First-principles data

Calculations on Li2In2GeSe6 (Cc) with vdW-DF-cx yield a volume of the conventional unit cell of 1124 Å³ and a number of atoms in the cell of 44.
Calculations on Bi2CoFeO6 (P21/c) with r²SCAN+U yield a volume of the conventional unit cell (Z = 2) of 238.4 Å³.
With B3LYP, we obtain for triclinic Cu8SnSi3S12 (#1) a volume of the conventional unit cell of 467.5 Å³ and a number of atoms in the cell of 24.
Calculations on tetragonal NbIr2Ga (#139) with r2SCAN meta-GGA yield a volume of the conventional unit cell of 120.1 Å³ and a number of atoms in the cell of 8.
With r²SCAN+D4, we obtain for orthorhombic IrPTe (#31) a volume of the conventional unit cell of 114.5 Å³ and a number of formula units Z of 2.
With r²SCAN+rVV10, we obtain for tetragonal EuOI (#129) a volume of the conventional unit cell of 146.8 Å³ and a number of atoms in the cell of 6.
Calculations on orthorhombic PdSi with SOGGA yield a volume of the conventional unit cell (Z = 4) of 114.9 Å³ and a volume per atom of 14.36 Å³.
Calculations on MnRu2Sb (Fm-3m) with TM yield a volume of the conventional unit cell of 234.9 Å³, a number of atoms in the cell of 16 and a volume per atom of 14.68 Å³.